Calculated properties

[PBE+SOC] TiPtSi (F-43m, No. 216): unit cell volume = 204.9 Å³, number of formula units Z = 4
[PET-MAD-S 1.6 (machine-learned potential)] β-Zr: unit-cell volume (2 atoms) = 46.36 Å³